O7SbVZr (P21) by r2SCAN+rVV10 -> density ρ 4.37 g/cm3, formation energy with respect to competing phases 12 meV per atom, E_coh 5.90 eV per atom
La2O6PdRh (C2/m) by HSE06 -> max. abs. magnetic moment per Rh atom (within atomic spheres) 0.57 μ_B
WAlGe (Fdd2) by r2SCAN -> ħω_p 3.57 eV, Fermi velocity v_F (rms) 4.05 ×10⁵ m/s, ρλ 16.2 ×10⁻¹⁶ Ω m², minimum unscreened plasma frequency 3.42 eV, maximum plasma frequency 3.67 eV, product of resistivity and electron mean free path along the most favourable axis 15.3 ×10⁻¹⁶ Ω m²
GeNiSe (Pca21) by r2SCAN -> L* value 81, a* (CIELAB colour) -1, yellowness (b*) 3, C* value in CIELAB color space 3